potassium lanthanum sulfide (KLaS2) (R-3m, #166) / PBEsol / volume of the unit cell (hexagonal axes, Z = 3) 338.1 Å³ / volume per atom 28.17 Å³
LuPt2Al2 (P4/nmm) / r2SCAN / cell volume (Z = 2) 177.6 Å³ / volume per atom 17.76 Å³
Zn8BN (P3m1, #156) / r2SCAN / cell volume 145.0 Å³ / number of formula units Z 1 / volume per atom 14.50 Å³
sodium hexafluorophosphate (NaPF6) (P312, #149) / r2SCAN / unit cell volume 98.80 Å³ / number of atoms in the cell 8
Ni4Co (I4/m, #87) / r2SCAN / unit cell volume 105.5 Å³ / number of formula units Z 2
zinc-blende SnGe / MACE-MPA-0 (machine-learned potential) / unit cell volume 227.8 Å³ / number of formula units Z 4
lutetium metaphosphate (LuP3O9) (Cc, #9) / r2SCAN / cell volume V (52 atoms) 742.0 Å³
Cd2ZnHgTe4 (Pmm2, #25) / HSE06 / volume of the unit cell (8 atoms) 269.2 Å³
MgMnHF3 (Cc) / r2SCAN+U / unit cell volume (24 atoms) 274.3 Å³
TaTiC2 (P63/mmc, #194) / r2SCAN / cell volume 84.96 Å³ / number of atoms in the cell 8
Hf6FeSe2 (P-62m) / r2SCAN / unit cell volume (9 atoms) 167.6 Å³ / volume per atom 18.62 Å³
TiW2Ta3 (P3m1, #156) / PBEsol / unit cell volume 99.62 Å³ / number of formula units Z 1